* rhombohedral K₂Ag₂Zn₁₅ (R3̄m, no. 166): r²SCAN net moment per formula unit 0.00 μB
* orthorhombic KGdMnTe₃ (Cmcm, no. 63): r²SCAN+rVV10 magnetic moment per formula unit 0.00 μB
* cubic CeMgHg₂ (Fm3̄m, no. 225): r²SCAN (remark: the magnetic order is undecided) magnetic moment per formula unit 1.0 μB
* rhombohedral bismuth ferrite (BiFeO₃) (R3c, no. 161): DFT-LDA (remark: other calculations of this phase find no net moment) magnetic moment per formula unit 2.66 μB
* trigonal CaSc₄Se₄I₂ (P3̄m1, no. 164): r²SCAN+rVV10 magnetic moment 0.00 μB/formula unit
* Sc2InC (P63/mmc): GGA-PBEsol total magnetization per formula unit 0.00 μ_B
* SrBiSe2F (P4/nmm): r²SCAN+rVV10 magnetic moment per formula unit 0.00 μB
* orthorhombic Cu₈FeCo (Cmmm, no. 65): r²SCAN (remark: another spin order may be lower) magnetic moment 4.68 μB per formula unit
* orthorhombic TiAg (Pmma, no. 51): DFT-LDA total magnetization per formula unit 0.45 μ_B
* chalcopyrite silver indium sulfide: r²SCANh total spin moment 0.00 μB per formula unit
* orthorhombic Ta₄FeCu₃ (Pmmm, no. 47): LDA+SOC (remark: another spin order may be lower) net magnetic moment 0.60 μB per formula unit
* rhombohedral Ca₄PdO₆ (R3̄c, no. 167): r²SCAN total magnetic moment 0.00 μB per formula unit
* tetragonal TiAl₂ (P4/nmm, no. 129): r²SCAN magnetic moment 0.00 μB per formula unit
* tetragonal BiCuGa₂Te₂ (I4̄m2, no. 119): HSE total spin moment 0.00 μB per formula unit
* monoclinic Ca₂NdSbO₆ (P2₁/c, no. 14): r²SCAN (remark: 4f moments left out) total magnetic moment 0.00 μB/formula unit
* monoclinic Mg₅In₆O₈(PO₄)₄ (C2/m, no. 12): r²SCAN+rVV10 magnetic moment per formula unit 0.00 μB
* orthorhombic TaV₃O₈ (Cmmm, no. 65): GGA-PBE (remark: another spin order may be lower) net moment per formula unit 4.00 μB
* orthorhombic Fe₂PtPd (Cmmm, no. 65): BLYP total magnetization per formula unit 6.60 μ_B
* tetragonal BaO2 (I4/mmm): HSE magnetic moment per formula unit 0.00 μB
* tetragonal FeCoSn₂ (P4/mmm, no. 123): WC (remark: another spin order may be lower) magnetic moment 1.41 μB/formula unit
* SrLaFeTiO6 (F-43m): SCAN (remark: other calculations of this phase find no net moment) magnetic moment 5.0 μB/formula unit
* monoclinic Ca₆Ga₂O (P2₁/c, no. 14): r²SCAN (remark: the magnetic order is undecided) total magnetic moment per formula unit 1.96 μB
* tetragonal CuGe₂Sn₃O₆ (P4mm, no. 99): rev-vdW-DF2 net magnetic moment 0.15 μB per formula unit
* tetragonal LaBiFe₂O₆ (P4/mmm, no. 123): r²SCAN (remark: another spin order may be lower) net magnetic moment 7.54 μB/formula unit